Task: estimate the r²SCAN result for Ni [R-3m, #166].
Answer: energy of formation 0.02 eV/atom

Q: What does r²SCAN give for Si7Tc4 [P-4c2, #116]?
A: The energy of formation is -0.56 eV/atom.

Task: estimate the HSE06 result for PbBeZn2S4 [P3m1].
Answer: energy of formation -0.76 eV/atom

Q: What does SCAN give for AlGaMgSe4 [P222, #16] (3 + 3 superlattice) (remark: doubtful: it includes the strain energy of another functional's geometry)?
A: The energy of formation is -0.99 eV/atom.

Task: estimate the r²SCAN result for In4IrY5 [P4/mmm, #123].
Answer: energy of formation -0.67 eV/atom

Task: estimate the r2SCAN+rVV10 result for DyHo2Li3Te6 [C2/m, #12].
Answer: energy of formation -1.52 eV/atom

Q: What does HSE06 give for Al5Pd [I4/mcm, #140]?
A: The energy of formation is -0.38 eV/atom.

Q: What does PET-OMAD-S (machine-learned potential) give for CsNaLiLaI6 [R3]?
A: The energy of formation is -1.47 eV/atom.

Q: What does PBEsol give for Br5Fr4IK2 [Cm, #8]?
A: The energy of formation is -1.78 eV/atom.

Task: estimate the r2SCAN+SOC result for AsIn5N2PSb [Cm, #8] (remark: doubtful: it includes the strain energy of another functional's geometry).
Answer: energy of formation -0.05 eV/atom

Experiment gives Fe3Si (Fm-3m) a formation enthalpy of -93.8 kJ/mol (298 K).
Task: estimate the LDA result for Fe3Si [Fm-3m].
Answer: energy of formation -0.30 eV/atom

Task: estimate the PBEsol result for AuCu2In2PdZr2 [P-4m2, #115].
Answer: energy of formation -0.46 eV/atom

Task: estimate the r²SCAN result for Co8GaY3 [R3m, #160].
Answer: energy of formation -0.10 eV/atom

Q: What does r²SCAN give for CsO4STl [Cmcm, #63]?
A: The energy of formation is -1.68 eV/atom.

Q: What does r2SCAN+rVV10 give for Ta3VSe8 [R-3m]?
A: The energy of formation is -0.92 eV/atom.

Q: What does r²SCAN give for Ga2O8V3 [P6_3mc, #186]?
A: The energy of formation is -2.44 eV/atom.